| crystal | space group | case | theory | remark | E_form (E_F at midgap) [eV] |
|---|---|---|---|---|---|
| orthorhombic PbIBr | Pnma, No. 62 | I interstitial, growth conditions giving the lowest defect formation energy | r²SCAN+rVV10 with HSE06 band edges | further charges may be stable | 2.99 |
| Ba3Sn2 | P43212 | In on Sn's site, in the growth that favours it most | r²SCAN with HSE06 band edges | - | 0.52 |
| monoclinic AgGaTeSe | Cc, No. 9 | Te monovacancy, growth conditions giving the lowest defect formation energy | r²SCAN+rVV10 with HSE06 band edges | - | 1.95 |
| triclinic Li₂W₂O₇ | P-1, No. 2 | S atom occupying an O lattice site, Wyckoff 2i, x = 0.08, y = 0.71, z = 0.87, growth conditions giving the defect its lowest formation energy | r²SCAN with HSE06 band edges | further charges may be stable | 1.08 |